Simulation summary

- monoclinic Ti2GaSeS2 in C2, monoclinic: PBEsol cell volume V 194.7 Å³, number of formula units Z 2
- RbPbBr3 in Pnma: PBEsol unit cell volume 693.4 Å³, number of formula units Z 4
- tetragonal NaBiTe2 in I4_1/amd, tetragonal: r²SCAN cell volume (Z = 4) 519.8 Å³
- cubic K2ZrTaO6 in Fm-3m, cubic: r²SCAN conventional cell volume 546.1 Å³, number of formula units Z 4
- monoclinic Cu3RuO5 in P2/m, monoclinic: r²SCAN unit cell volume 771.8 Å³, number of formula units Z 8, volume per atom 10.72 Å³
- tetragonal V5MoFe4 in P4/mmm, tetragonal: PET-OMat-S (machine-learned potential) unit cell volume 124.8 Å³, number of formula units Z 1
- tetragonal NbAg in P4/nmm, tetragonal: r²SCAN conventional cell volume 71.64 Å³, number of atoms in the cell 4, volume per atom 17.91 Å³
- cubic NdFeS3 in Pm-3m, cubic: PBEsol volume of the conventional unit cell (Z = 1) 90.50 Å³
- Zr2I5Cl in Amm2: r2SCAN+D3(BJ)-ATM cell volume 606.2 Å³, number of formula units Z 2
- hexagonal CsY14Ni7Si7Cl14 in P-6, hexagonal: r2SCAN+rVV10 volume of the conventional unit cell 1168 Å³, number of atoms in the cell 43
- cubic K7NaS4 in P-43m, cubic: PET-OMAD-S (machine-learned potential) cell volume V (12 atoms) 380.3 Å³
- tetragonal Pd7In in I4/mmm, tetragonal: r²SCAN unit cell volume (Z = 2) 247.8 Å³
- Rh3Co in Pm-3m: OFR2 unit cell volume (4 atoms) 51.89 Å³, volume per atom 12.97 Å³
- rhombohedral Bi2SiSe4 in R-3m, rhombohedral: rev-vdW-DF2 unit cell volume (hexagonal axes) 556.9 Å³, number of formula units Z 3
- monoclinic BaTeP2O8 in C2/m, monoclinic: MS0 conventional cell volume (Z = 2) 363.1 Å³
- monoclinic Ni3Sn4 in C2/m, monoclinic: optB88-vdW cell volume 257.2 Å³, number of formula units Z 2